Calculated properties

| Crystal | Space group | Theory | Remark | Result |
|---|---|---|---|---|
| BaSr2V2O6 | C2/m | r²SCAN | another spin order may be lower | total spin moment 3.84 μB per formula unit |
| Cu6GaGe | R-3m | r²SCAN | - | total spin moment 0.00 μB per formula unit |
| K<sub>2</sub>ZnZrSe<sub>4</sub> | #70 | r2SCAN+rVV10 | - | magnetic moment per formula unit 0.00 μB |
| ErOs2Si2 | I4/mmm | PBE | 4f moments left out | total magnetic moment 0.00 μB per formula unit |
| LiYSe<sub>2</sub> | #166 | r²SCAN | - | magnetic moment per formula unit 0.00 μB |
| LaZnSbO | #129 | r²SCAN | - | magnetic moment 0.00 μB per formula unit |
| KGeBrF<sub>2</sub> | #63 | r2SCAN+rVV10 | - | total spin moment 0.00 μB per formula unit |
| Ti5N3S2 | R-3m | r²SCAN | - | total spin moment 0.00 μB/formula unit |
| FeRhCoSi | #216 | r2SCAN+rVV10 | - | net magnetic moment per f.u. 5.58 Bohr magnetons |
| Cs<sub>3</sub>K(TeO<sub>3</sub>)<sub>2</sub> | #164 | r2SCAN+rVV10 | - | net magnetic moment per f.u. 0.00 Bohr magnetons |
| Mn<sub>3</sub>Ga<sub>2</sub>O<sub>8</sub> | #12 | r²SCAN | - | magnetic moment 0.00 μB per formula unit |
| Fe4(PO4)3(OH)3 | C2/c | r2SCAN+U | - | total spin moment 0.00 μB/formula unit |
| Ag2MgSiSe4 | I-4 | r2SCAN+rVV10 | - | net magnetic moment per f.u. 0.00 Bohr magnetons |
| ZrOsSi | #189 | r²SCAN | - | total magnetic moment 0.00 μB/formula unit |
| UNi<sub>2</sub>As<sub>2</sub> | #129 | LDA | other calculations of this phase find no net moment | total magnetization 2.06 μB per formula unit |
| Rb<sub>3</sub>VSe<sub>4</sub> | #217 | PBE | - | magnetic moment per formula unit 0.00 μB |
| C<sub>4</sub>N<sub>6</sub> | #64 | r2SCAN+rVV10 | - | total magnetic moment 0.00 μB/formula unit |
| K<sub>2</sub>MgNiF<sub>6</sub> | #123 | PBEsol | other calculations of this phase find no net moment | total magnetic moment 2.0 μB per formula unit |
| NiZr6Cl15 | Im-3m | r²SCAN | - | net magnetic moment 1.00 μB/formula unit |
| TaMnRh<sub>6</sub> | #123 | AM05 | other calculations of this phase find no net moment | magnetic moment 2.93 μB per formula unit |
| MgCr<sub>2</sub>Pd<sub>9</sub> | #123 | r²SCAN | - | magnetic moment 0.00 μB per formula unit |
| inverse Heusler Fe<sub>2</sub>CoSi | #216 | optB88-vdW | - | magnetic moment 4.93 μB per formula unit |
| Cu<sub>4</sub>V<sub>2</sub>O<sub>7</sub> | #20 | r²SCAN | - | total magnetization 0.00 μB per formula unit |
| Dy<sub>6</sub>O<sub>8</sub>(O<sub>2</sub>) | #12 | r²SCAN | 4f moments left out | net moment per formula unit 0.00 μB |
| TbCoSn2 | Cmcm | r²SCAN | 4f moments left out | magnetic moment 0.00 μB per formula unit |
| LaAc<sub>3</sub>O<sub>3</sub>(O<sub>2</sub>)<sub>3</sub> | #2 | HSE06 | - | net magnetic moment 0.00 μB per formula unit |
| Sr<sub>2</sub>P<sub>4</sub>O<sub>12</sub>·6H<sub>2</sub>O | #2 | r2SCAN+rVV10 | - | net magnetic moment 0.00 μB per formula unit |
| LaAg2Bi2 | Cmcm | r2SCAN+rVV10 | - | net magnetic moment per f.u. 0.00 Bohr magnetons |
| Ag2SnTe2S | Cmc21 | r2SCAN+rVV10 | - | total magnetization 0.00 μB per formula unit |
| Sr2ZrIrO6 | P4/mmm, tetragonal | PBE | doubtful; another spin order may be lower | total magnetic moment 0.62 μB/formula unit |
| Hf<sub>4</sub>C<sub>3</sub>N | #166 | r²SCAN | - | magnetic moment per formula unit 0.00 μB |
| RaCa<sub>2</sub>O<sub>3</sub> | #164 | r²SCAN | - | total magnetic moment 0.00 μB per formula unit |